Calculated properties

Calculations on LaMnO₃ (lanthanum manganite) (R-3, rhombohedral) with MACE-MPA-0 (machine-learned potential) (remark: not the ground state) yield a unit cell volume (hexagonal axes) of 377.3 Å³, a number of atoms in the cell of 30 and a volume per atom of 12.58 Å³.
Calculations on PdNiSi₄ (R-3m, rhombohedral) with DFT (PBE) yield a cell volume V (hexagonal axes, Z = 3) of 269.8 Å³.
With DFT (PBE), we obtain for Cs₂PbSnI₃Cl₃ (Pmmm, orthorhombic) a volume of the conventional unit cell (10 atoms) of 442.9 Å³.
With r2SCAN meta-GGA, we obtain for SrPr₂Si₂S₈ (Cc, monoclinic) a unit cell volume of 1281 Å³, a number of formula units Z of 4 and a volume per atom of 24.64 Å³.
With DFT (PBEsol), we obtain for Pd₃Co₃Ni (I4mm, tetragonal) a cell volume V of 172.5 Å³, a number of formula units Z of 2 and a volume per atom of 12.32 Å³.
With r2SCAN meta-GGA, we obtain for Cs₃LiF₄ (I-43m, cubic) a unit-cell volume of 362.2 Å³ and a number of formula units Z of 2.
Calculations on Ag₂Ga₂Se₃S (C2, monoclinic) with r2SCAN meta-GGA yield a unit cell volume of 382.2 Å³ and a number of formula units Z of 2.
With r2SCAN meta-GGA, we obtain for LuScS₂ (I4₁/amd, tetragonal) a volume of the unit cell (Z = 4) of 296.6 Å³ and a volume per atom of 18.54 Å³.
Calculations on anti-K2NiF4-type Ca₄Bi₂O with MACE-MPA-0 (machine-learned potential) yield a volume of the conventional unit cell (14 atoms) of 383.6 Å³.
With r2SCAN meta-GGA, we obtain for LiSn (P2/m, monoclinic) a cell volume (Z = 3) of 123.4 Å³.
Calculations on TiBi₂S₆ (Fdd2, orthorhombic) with DFT (PBEsol) yield a cell volume of 2199 Å³ and a number of atoms in the cell of 72.
Calculations on Nb₃CoC₃ (P4/mmm, tetragonal) with r2SCAN meta-GGA yield a unit cell volume of 79.94 Å³, a number of atoms in the cell of 7 and a volume per atom of 11.42 Å³.
With r2SCAN+rVV10, we obtain for HgSiNAs (P3m1, trigonal) a cell volume of 74.13 Å³, a number of formula units Z of 1 and a volume per atom of 18.53 Å³.
With MACE-MPA-0 (machine-learned potential), we obtain for SrMo₃W₃S₈ (P1, triclinic) a volume of the unit cell of 287.5 Å³ and a number of atoms in the cell of 15.
Calculations on Au2Co7Sn3 (P3m1) with PET-OMat-S (machine-learned potential) yield a unit cell volume of 178.0 Å³ and a number of formula units Z of 1.
Calculations on IrAl (R-3m, rhombohedral) with DFT-LDA yield a conventional cell volume (hexagonal axes, 6 atoms) of 82.08 Å³.
Calculations on Ca₃Sc₄O₉ (R3, rhombohedral) with r2SCAN meta-GGA yield a cell volume V (hexagonal axes) of 620.1 Å³ and a number of formula units Z of 3.
With PBEsol+D3(BJ), we obtain for Ca₄CdPb₂ (R-3m, rhombohedral) a unit cell volume (hexagonal axes, Z = 3) of 615.7 Å³.
Calculations on WTiO₄ (I-4m2, tetragonal) with PET-OMAD-S (machine-learned potential) yield a cell volume V (Z = 2) of 131.3 Å³.
Calculations on HfSi3C2Ge2 (P3m1) with DFT (PBE) yield a unit cell volume of 120.4 Å³ and a number of formula units Z of 1.
Calculations on rhombohedral arsenic with r2SCAN+D3 yield a volume of the conventional unit cell (hexagonal axes) of 130.3 Å³ and a number of atoms in the cell of 6.
Calculations on KAcPH (P4/nmm, tetragonal) with SevenNet-0 (machine-learned potential) yield a unit cell volume of 190.4 Å³ and a number of atoms in the cell of 8.
Calculations on Zr3N2 (R-3c) with r2SCAN meta-GGA yield a volume of the unit cell (hexagonal axes) of 434.3 Å³ and a number of atoms in the cell of 30.
Calculations on TaW2 (Fmmm) with r2SCAN+SOC yield a volume of the unit cell (Z = 4) of 197.6 Å³.